Formula & Space group & Theory & Result \\
\hline
LiBeAs & P4/nmm & r2SCAN & m*$_{DOS}$ (electrons) 0.51 m0; effective DOS N$_c$ (T = 300 K) 9e+18 per cm³; energy difference between the first and second conduction bands 1.03 eV; hole effective mass 0.32 m0; hole DOS mass m$_{dh}$ 1.8 m0; effective DOS N$_v$ (T = 300 K) 6.2e+19 per cm³ \\
PtAgNa$_2$O$_4$ & P2/m & r2SCAN & m*$_{DOS}$ (electrons) 9.6 m0; effective DOS N$_c$ (T = 300 K) 7.4e+20 per cm³; gap to the next-higher conduction band in the same spin channel 0.00 eV; hole effective mass 1.8 m0; hole DOS mass m$_{dh}$ 3.8 m0; effective DOS N$_v$ (T = 300 K) 1.8e+20 per cm³ \\
C$_{11}$H$_{15}$ClN$_2$O$_2$ & P2$_1$/m & r²SCAN+rVV10 & m*$_{DOS}$ (electrons) 6.3 m0; effective DOS N$_c$ (T = 300 K) 4e+20 per cm³; energy difference between the first and second conduction bands 0.08 eV; hole effective mass 10 m0; hole DOS mass m$_{dh}$ 8.3 m0; effective DOS N$_v$ (T = 300 K) 6e+20 per cm³ \\
RbAlMo2O8 & P-3m1 & r2SCAN & m*$_{DOS}$ (electrons) 9.9 m0; effective DOS N$_c$ (T = 300 K) 7.8e+20 per cm³; energy difference between the first and second conduction bands 0.00 eV; hole effective mass 3.1 m0; hole DOS mass m$_{dh}$ 5.2 m0; effective DOS N$_v$ (T = 300 K) 3e+20 per cm³ \\
Ga$_2$EuI$_6$ & R3 & r²SCAN+rVV10 & m*$_{DOS}$ (electrons) 3.4 m0; effective DOS N$_c$ (T = 300 K) 1.6e+20 per cm³; gap to the next-higher conduction band in the same spin channel 0.31 eV; exchange splitting between the conduction band minima of the two spin channels 0.02 eV; hole DOS mass m$_{dh}$ 41 m0; effective DOS N$_v$ (T = 300 K) 6.5e+21 per cm³ \\
CsGdMgSe3 & Cmcm & r²SCAN+rVV10 & m*$_{DOS}$ (electrons) 15 m0; effective DOS N$_c$ (T = 300 K) 1.5e+21 per cm³; gap to the next-higher conduction band in the same spin channel 0.00 eV; hole effective mass 1.5 m0; hole DOS mass m$_{dh}$ 2.5 m0; effective DOS N$_v$ (T = 300 K) 9.7e+19 per cm³ \\
V$_2$Nb$_2$SrO$_{11}$ & Cm & r2SCAN & m*$_{DOS}$ (electrons) 1.5 m0; effective DOS N$_c$ (T = 300 K) 4.6e+19 per cm³; energy difference between the first and second conduction bands 0.03 eV; hole effective mass 3.2 m0; hole DOS mass m$_{dh}$ 4.2 m0; effective DOS N$_v$ (T = 300 K) 2.1e+20 per cm³ \\
Tb$_2$SmLi$_3$Te$_6$ & C2/m & r²SCAN+rVV10 & m*$_{DOS}$ (electrons) 1.0 m0; effective DOS N$_c$ (T = 300 K) 2.6e+19 per cm³; energy difference between the first and second conduction bands 0.50 eV; hole effective mass 0.55 m0; hole DOS mass m$_{dh}$ 1.3 m0; effective DOS N$_v$ (T = 300 K) 3.7e+19 per cm³ \\